DFT results

r²SCAN+SOC predicts that Sc2Co2Al (space group Cmmm) has a magnetocrystalline anisotropy coefficient of 0.031 MJ/m³, a magneto-crystalline anisotropy energy E_MCA of 0.0080 meV per magnetic atom and a spin magnetization of 0.24 T.

r²SCAN+SOC gives rhombohedral MnTi3S6 (manganese titanium sulfide) (space group R-3) a magnetocrystalline anisotropy coefficient of -0.18 MJ/m³, a magneto-crystalline anisotropy energy E_MCA of -0.21 meV per magnetic atom and a spin magnetization of 0.20 T.

r²SCAN+SOC gives Hf6MnBi2 (space group P-62m) a magnetocrystalline anisotropy coefficient of 1.66 MJ/m³ and a magneto-crystalline anisotropy energy E_MCA of 2.0 meV per magnetic atom.

r²SCAN+SOC predicts that trirutile LiFe2F6 (space group P42nm) has a magnetocrystalline anisotropy coefficient of 0.48 MJ/m³ and a magneto-crystalline anisotropy energy E_MCA of 0.15 meV per magnetic atom.

r²SCAN+SOC predicts that rhombohedral LaNb2Co9 intermetallic (space group R-3m) has a magnetocrystalline anisotropy coefficient of 4.44 MJ/m³, a magneto-crystalline anisotropy energy E_MCA of 0.50 meV per magnetic atom, a μ₀H_a of 11 T, a κ (magnetic hardness) of 2.36, a theoretical limit of the magnetic energy product (BH)_max of 199 kJ/m³ and a spin magnetization of 1.00 T.

r²SCAN+SOC predicts that Mn4GaC2P (space group P-6m2) has a magnetocrystalline anisotropy coefficient of -1.09 MJ/m³ and a magneto-crystalline anisotropy energy E_MCA of -0.15 meV per magnetic atom.

r²SCAN+SOC predicts that trigonal V4Mn2Fe3 intermetallic (space group P-3m1) has a magnetocrystalline anisotropy coefficient of 0.47 MJ/m³, a magneto-crystalline anisotropy energy E_MCA of 0.038 meV per magnetic atom, a μ₀H_a of 2.4 T, a κ (magnetic hardness) of 1.55, a theoretical limit of the magnetic energy product (BH)_max of 49 kJ/m³ and a spin magnetization of 0.50 T.

r²SCAN+SOC gives Mg2FeGa3 (space group Cmcm) a magnetocrystalline anisotropy coefficient of 0.18 MJ/m³, a magneto-crystalline anisotropy energy E_MCA of 0.11 meV per magnetic atom, a μ₀H_a of 1.8 T, a κ (magnetic hardness) of 1.91, a theoretical limit of the magnetic energy product (BH)_max of 13 kJ/m³ and a spin magnetization of 0.25 T.

r²SCAN+SOC gives orthorhombic Y2CoNiZn intermetallic (space group Imm2) a magnetocrystalline anisotropy coefficient of 0.15 MJ/m³.

r²SCAN+SOC predicts that TlFe(SO4)2 (space group R-3) has a magnetocrystalline anisotropy coefficient of 0.058 MJ/m³ and a magneto-crystalline anisotropy energy E_MCA of 0.061 meV per magnetic atom.

r²SCAN+SOC predicts that monoclinic Sr2Ag3RuO6 (strontium silver ruthenium oxide) (space group C2/m) has a magnetocrystalline anisotropy coefficient of 0.036 MJ/m³ and a magneto-crystalline anisotropy energy E_MCA of 0.045 meV per magnetic atom.

r²SCAN+SOC predicts that delafossite CuFeO2 (space group R-3m) has a magnetocrystalline anisotropy coefficient of 0.78 MJ/m³ and a magneto-crystalline anisotropy energy E_MCA of 0.22 meV per magnetic atom.